{"formula": "Ca3Bi4", "sg": "Cmcm, #63", "xc": "DFT-r2SCAN", "cell volume (Z = 4) [Å³]": 908.6}
{"formula": "ScAlNb2O8", "sg": "Cm, #8", "xc": "DFT-r2SCAN", "cell volume [Å³]": 306.6, "number of formula units Z": 2, "volume per atom [Å³]": 12.77}
{"formula": "In20Sn3N24", "sg": "P31m", "xc": "DFT-r2SCAN", "conventional cell volume (47 atoms) [Å³]": 743.1}
{"formula": "Au2ZnSnSeTe3", "sg": "Cm", "xc": "HISS", "conventional cell volume [Å³]": 475.6, "number of atoms in the cell": 16}